cesium sodium aluminum chloride (Cs2NaAlCl6) (space group Fm-3m, no. 225); r2SCAN+rVV10 shifted to the HSE06 gap; onset of direct absorption at 10 per μm: 8.01 eV; direct absorption at 589 nm: 0.00 per μm; efficiency of an ideal solar cell 0.5 μm thick by direct absorption: 0.0 %
potassium magnesium beryllium fluoride (K2Mg2Be3F12) (space group P213, no. 198); r2SCAN shifted to the HSE06 gap; onset of direct absorption at 10 per μm: 10.46 eV; direct absorption at 589 nm: 0.00 per μm; efficiency of an ideal solar cell 0.5 μm thick by direct absorption: 0.0 %
Cd4Al6PoO12 (space group I-43m, no. 217); r2SCAN shifted to the HSE06 gap; onset of direct absorption at 10 per μm: 3.97 eV; direct absorption at 589 nm: 0.00 per μm; efficiency of an ideal solar cell 0.5 μm thick by direct absorption: 1.9 %
Tl3Ac2NpS6 (space group C2/m); r2SCAN+rVV10 shifted to the HSE06 gap; onset of direct absorption at 10 per μm: 2.72 eV; direct absorption at 589 nm: 0.00 per μm
silver titanium molybdenum oxide (AgTiMoO6) (space group P1, no. 1); r2SCAN shifted to the HSE06 gap; onset of direct absorption at 10 per μm: 1.88 eV; efficiency of an ideal solar cell 0.5 μm thick by direct absorption: 23.7 %
Sr2PtZrO6 (space group Fm-3m); r2SCAN shifted to the HSE06 gap; onset of direct absorption at 10 per μm: 5.01 eV; direct absorption at 589 nm: 0.00 per μm; efficiency of an ideal solar cell 0.5 μm thick by direct absorption: 0.1 %
cesium lithium americium chloride (Cs2LiAmCl6) (space group Fm-3m, no. 225); r2SCAN+rVV10 shifted to the HSE06 gap; onset of direct absorption at 10 per μm: 6.68 eV; direct absorption at 589 nm: 0.00 per μm; efficiency of an ideal solar cell 0.5 μm thick by direct absorption: 2.2 %
cesium terbium fluoride (Cs3TbF6) (space group Fm-3m, no. 225); r2SCAN shifted to the HSE06 gap; onset of direct absorption at 10 per μm: 9.13 eV; direct absorption at 589 nm: 0.00 per μm; efficiency of an ideal solar cell 0.5 μm thick by direct absorption: 0.0 %